Computed values

| formula | space group | method | result |
|---|---|---|---|
| Sr2Ir4InGa3 | P-4m2 | r²SCAN | Ir 5d PDOS per atom integrated over occupied states 8.3; barycentre of the filled part of the Ir 5d band referenced to the Fermi energy -2.19 eV; In 5s PDOS per atom integrated over occupied states 1.2; barycentre of the filled part of the In 5s band referenced to the Fermi energy -6.13 eV; In 5p PDOS per atom integrated over occupied states 2.0; barycentre of the filled part of the In 5p band referenced to the Fermi energy -3.68 eV |
| cubic perovskite rubidium lead fluoride | - | r²SCAN | F 2p PDOS per atom integrated over occupied states 5.7; F 2p-band center vs. VBM (occupied states) -4.29 eV |